Calculated properties

1. VFe<sub>11</sub>Si<sub>4</sub> (R-3m, rhombohedral): r²SCAN (remark: metallic, and in good metals electrons carry most of the heat) ratio of bulk modulus to shear modulus 2.04, longitudinal wave speed c<sub>L</sub> 6.21 km/s, S-wave velocity V<sub>S</sub> 3.38 km/s, v<sub>m</sub> 3.77 km/s, Debye temperature 503 K, κ<sub>min</sub> 1.5 W/mK
2. K<sub>3</sub>CuS<sub>2</sub> (R-3c, rhombohedral): r2SCAN+rVV10 nearest-neighbour Cu–S distance 2.12 angstrom, nearest-neighbour K–S distance 3.18 angstrom
3. HfFeSi (Pnma, orthorhombic): r²SCAN largest site-resolved magnetic moment 2.25 μB, magnetisation μ<sub>0M</sub> 0.52 T, absolute spin polarisation at the Fermi level 70 %
4. PbTiO<sub>3</sub> (lead titanate) (R-3, rhombohedral), at 300 K: r2SCAN+rVV10 median phonon mean free path for heat conduction 32 nm, median phonon group velocity (heat-carrying modes) 2.2 km/s, median phonon scattering time for heat-carrying modes 15 ps
5. NiPdF<sub>6</sub> (R-3, rhombohedral), neutral V<sub>F</sub> center, F-rich: r2SCAN+U change in total magnetic moment -1 μB
6. Sc4S3 (Cmmm), (110) surface, ending in 2 Sc over 2 S: r²SCAN workfunction 4.06 eV
7. (0001)-oriented Sc<sub>3</sub>As<sub>2</sub>S surface (P-3m1, trigonal), top layer half a plane of S, then Sc: r²SCAN outward displacement of the outermost S atoms relative to the slab centre -0.13 angstrom
8. Y<sub>4</sub>AuS<sub>3</sub> (Cmmm, orthorhombic): r²SCAN interband ε<sub>2</sub> at 0.5 eV 39, interband ε<sub>2</sub> at 0.75 eV 30, interband ε<sub>2</sub> at 1 eV 25, interband ε<sub>2</sub> at 1.25 eV 17, interband ε<sub>2</sub> at 1.5 eV 14, interband ε<sub>2</sub> at 2 eV 10
9. CuAu4Zn3 (I4/mmm): r²SCAN volume per atom 15.3 Å3/atom
10. Fe<sub>3</sub>Al<sub>2</sub>Si<sub>3</sub>O<sub>12</sub> (Cc, monoclinic): r2SCAN+U Weiss temperature -11 K
11. magnesiochromite (magnesium chromite), at 300 K: r2SCAN+U 100 × F<sub>cubic</sub>/F<sub>harmonic</sub> at classical thermal displacements 14, percentage of the inverse lifetime of heat-carrying phonons due to four-phonon collisions 4, 100 × κ<sub>C</sub>/(κ<sub>P</sub> + κ<sub>C</sub>) 1
12. Hf<sub>5</sub>TaC<sub>4</sub> (C2/m, monoclinic): r²SCAN Re(ε) at 633 nm 1.6, Im(ε) at 633 nm 16